Simulation summary

## CuSbF6 in Fm-3m
r²SCAN + spin-orbit coupling results
remark: The undoped crystal's own electrons and holes change the coefficient by 10 μV/K or more up to 10²¹ per cm³ at 300 K, up to 10²¹ at 600 K and up to 10²¹ at 900 K, and the second set's often at heavier doping and lower temperature too. Those values, of which some even have their sign reversed, hang on the overlap, and on giving electrons and holes the same relaxation time. r2SCAN can close a real gap. HSE06 gives these bands a gap of 0.42 eV
undoped conductivity σ divided by scattering time τ at room temperature: 14 ×10¹⁸ per Ω m s
undoped conductivity σ divided by scattering time τ at 600 K: 21 ×10¹⁸ per Ω m s
undoped conductivity σ divided by scattering time τ at 900 K: 29 ×10¹⁸ per Ω m s

## CoSbP in P21/c
HSE06 + spin-orbit coupling results
intrinsic conductivity per unit relaxation time (σ/τ) along the best-conducting principal axis at room temperature: 0.020 ×10¹⁸ per Ω m s
intrinsic conductivity per unit relaxation time (σ/τ) along the best-conducting principal axis at T = 600 K: 0.84 ×10¹⁸ per Ω m s
intrinsic conductivity per unit relaxation time (σ/τ) along the best-conducting principal axis at T = 900 K: 3.8 ×10¹⁸ per Ω m s
undoped σ/τ along the second-best conducting axis at room temperature: 0.0074 ×10¹⁸ per Ω m s
undoped σ/τ along the second-best conducting axis at 600 K: 0.32 ×10¹⁸ per Ω m s
undoped σ/τ along the second-best conducting axis at 900 K: 1.6 ×10¹⁸ per Ω m s